DFT results

* YbMnSi2O7 [C2, #5]: r2SCAN+U net magnetization 0.45 μB per atom
* C10H10Cl4CuN2S [P-1, #2]: r2SCAN+rVV10 shifted to the HSE06 gap n(0) 1.82, electronic contribution to the dielectric constant 3.33, refractive index at 589 nm 1.88, long-wavelength birefringence 0.268, 589 nm birefringence 0.302, Abbe number (ν_d) 18